Computed values

CdZnS2 (Pmc21), S on Zn's site | r2SCAN with HSE06 band edges (remark: further charges may be stable) | emission FWHM at 300 K for hole capture in charge state -2: 0.37 eV